Simulation summary

Crystal & Symmetry & Case & Theory & Remark & Result & measured \\
\hline
Ba2RuTlO6 & No. 225 & - & MACE-MPA-0 (machine-learned potential) & not the ground state & mean atomic volume 15.2 Å^3/atom & - \\
KPdF3 & Pm-3m & - & r2SCAN meta-GGA & - & E(VB) − E(VB−1) in the spin channel of the valence-band maximum 0.00 eV & - \\
BaAg2GeSe3S & No. 1 & - & r2SCAN+rVV10 and r2SCAN & - & frequency of the most intense IR-active phonon 373 1/cm; IIR of the strongest band 313 km/mol; infrared intensity sum 1369 km/mol; maximum polar LO phonon wavenumber 389 1/cm & - \\
Hf6GaAs2 & P-62m & - & r2SCAN meta-GGA & - & electric field gradient Vzz at Ga -7.38 ×10²¹ V/m²; ηQ(Ga) 0.00; absolute value of the nuclear quadrupole coupling constant of gallium 30.5 MHz; highest-frequency Ga NQR line 15.2 MHz; electric field gradient Vzz at As 1.56 ×10²¹ V/m²; ηQ(As) 0.00 & - \\
Rh2CuAl4 & No. 123 & - & r2SCAN meta-GGA & - & Drude plasma energy ħΩ_p 6.93 eV; root-mean-square Fermi velocity 8.08 ×10⁵ m/s; ρ0λ product 8.59 ×10⁻¹⁶ Ω m²; minimum unscreened plasma frequency 6.55 eV; maximum plasma energy ħω_p 7.12 eV; product of resistivity and electron mean free path along the most favourable axis 8.15 ×10⁻¹⁶ Ω m² & - \\
C16H12CuN4O4 & No. 15 & - & r2SCAN+rVV10 & - & CBM effective mass 14.00 m_e & - \\
FeCoRhZn & No. 216 & - & r2SCAN meta-GGA & - & mean atomic volume 12.4 Å^3/atom & - \\
InF3 (indium fluoride) & No. 167 & (01-15)-oriented surface, outermost layer half a layer of In, subsurface F, from the bulk band edges & HSE06 hybrid DFT & - & surface electron affinity (EA) 5.94 eV & - \\
α-cobalt & No. 194 & - & RPBE & - & net spin moment 1.65 μB per atom & saturation moment per atom = 1.715 μB (hcp, 0 K) \\
Sr2Ir4InGe3 & No. 115 & - & r2SCAN meta-GGA & - & absolute value of the nuclear quadrupole coupling constant of indium 88.3 MHz; highest-frequency In NQR line 14.7 MHz & - \\
NaIn2PaSe4 & No. 10 & - & HSE06 hybrid DFT & - & theoretical smallest valence-to-conduction band separation at the same k-point 1.24 eV; theoretical energy gap including spin-orbit interaction 0.69 eV; theoretical smallest direct gap including spin–orbit coupling (SOC) 1.01 eV & - \\
Zr4Ta4Se3S & No. 107 & in the unit cell of Ti4Ta4Se3S & r2SCAN+D3(BJ) & - & lowest Γ-point phonon frequency excluding acoustic modes (imaginary reported as negative) 80.58 1/cm & - \\
Rb2SnTe5 & I4/mcm & - & r2SCAN+rVV10 & - & first-order pressure coefficient of the electronic gap -85.5 meV/GPa; theoretical V(dE_g/dV) 1.67 eV; theoretical direct band gap deformation potential ∂Eg,dir/∂ln V 1.67 eV; bulk modulus (K) 19.6 GPa & - \\
Y4BiN3 & No. 194 & - & r2SCAN meta-GGA & - & spectral width of the hyperbolic regime 0.10 eV; mean imaginary part of the interband dielectric function from 800 to 2500 nm 23 & - \\
WMo2Se6 & No. 156 & - & r2SCAN+rVV10 & - & minimum molybdenum–selenium bond distance d_min 2.53 Å; minimum tungsten–selenium bond distance d_min 2.53 Å & - \\
Hf3Nb3SnSi & No. 148 & - & MACE-MPA-0 (machine-learned potential) & - & arithmetic mean of the Voigt and Reuss shear moduli 68.09 GPa; Young's modulus (Voigt–Reuss–Hill average) 175.0 GPa; C11 218.0 GPa; C12 83.60 GPa; C13 99.31 GPa; C33 222.9 GPa & - \\
Ca3VN3 & No. 63 & missing Ca atom, Wyckoff position 4c at (0, 0.11, 0.25) & r2SCAN with HSE06 band edges & further charges may be stable & number of unpaired electrons in the -1 charge state 1; number of unpaired electrons in the -2 charge state 0.00 & - \\
amorphous Si63La37 oxynitride with 30% N & - & - & r2SCAN+rVV10 & a learned potential made the glass & ρ 4.33 g/cm³ & - \\
33.3Bi2O3–66.7ZrO2 glass (mol%) & - & - & r2SCAN+rVV10 & a learned potential made the glass; the cells have voids & Cahill–Pohl κ_min at room temperature 0.68 W/(m·K); Cahill–Pohl κ_min(T → ∞) 0.73 W/(m·K); longitudinal speed of sound 3.84 km/s; shear wave velocity 2.09 km/s & - \\
Ti3NbFe8 & No. 160 & - & r2SCAN + SOC & - & magnetocrystalline anisotropy constant 0.16 MJ/m³; MAE 0.020 meV per magnetic atom; magnetocrystalline anisotropy field μ₀H_A 0.40 T; magnetic hardness parameter 0.44; upper limit of the energy product 197 kJ/m³; net spin magnetization 1.02 T & - \\
Sr3Mg7Ag4 & C2/m & - & r2SCAN meta-GGA & - & mean Bader charge on strontium atoms 1.30 e; mean Bader charge on magnesium atoms 0.94 e; mean Bader charge on silver atoms -2.63 e & - \\
ZrTe5 (zirconium pentatelluride) & No. 63 & for T = 300 K & r2SCAN+rVV10 & - & median mean free path Λ of thermal energy carriers 19 nm; median heat-carrier speed 1.6 km/s; median τph (heat carriers) 12 ps & - \\
NaSeO2Br & No. 11 & - & r2SCAN meta-GGA & - & electric field gradient Vzz at Na -0.34 ×10²¹ V/m²; ηQ(Na) 0.73; absolute value of the nuclear quadrupole coupling constant of sodium 0.861 MHz; highest-frequency Na NQR line 0.467 MHz; electric field gradient Vzz at Se -39.5 ×10²¹ V/m²; ηQ(Se) 0.53 & - \\
ZnSnWSe5 & No. 1 & - & r2SCAN+rVV10 & - & mean atomic volume 24.1 Å^3/atom & - \\
Y2PdZn2 & No. 12 & - & r2SCAN meta-GGA & - & theoretical energy band gap 0.00 eV & - \\
Ga4AlP2Bi3 & No. 8 & - & PET-MAD-S 1.6 (machine-learned potential) & - & mean atomic volume 26.8 Å^3/atom & - \\
Rh8Cu & I4/mmm & - & DFT (PBEsol) & - & bulk modulus B0 276 GPa & - \\
CaYCuTe3 & No. 11 & for T = 300 K & r2SCAN+rVV10 & - & grain-interior phonon thermal conductivity parallel to a at 100 nm grain size 0.76 W/(m·K); single-grain lattice thermal conductivity κl (b axis, 100 nm grain) 1.5 W/(m·K); lattice thermal conductivity along the c axis within a single 100 nm grain 0.70 W/(m·K) & - \\
WC-type tantalum nitride & No. 187 & vacancy-assisted diffusion of substitutional Re on Ta sites & r2SCAN meta-GGA & - & migration energy in the (0 0 1) plane 3.78 eV; highest saddle-point energy for solute jumps 3.78 eV; upper-bound estimate of the three-dimensional migration energy barrier 4.01 eV & - \\
CdIn4Sb4Se & R3m & - & r2SCAN + SOC & The undoped crystal's own electrons and holes change the coefficient by 10 μV/K or more up to 10¹⁸ per cm³ at 300 K, up to 10¹⁹ at 600 K and up to 10²⁰ at 900 K, and the second set's often at heavier doping and lower temperature too. Those values, of which some even have their sign reversed, hang on the gap, and on giving electrons and holes the same relaxation time. r2SCAN can close a real gap. HSE06 gives these bands a gap of 0.09 eV & Seebeck coefficient S of the undoped material at room temperature -26 μV/K; Seebeck coefficient S of the undoped material at 600 K -46 μV/K; Seebeck coefficient S of the undoped material at 900 K -60 μV/K & - \\
perovskite CaTcO3 & - & - & r2SCAN meta-GGA & - & root-mean-square displacement of Ca along one axis at 298 K 0.080 Å; root-mean-square displacement of Tc along one axis at 298 K 0.051 Å; root-mean-square displacement of O along one axis at 298 K 0.078 Å & - \\
Pd2Sn(100) surface & No. 62 & outermost layer Pd, subsurface Pd and Sn & r2SCAN meta-GGA & - & average surface stress (fxx + fyy)/2 (positive in tension) 1.2 N/m & - \\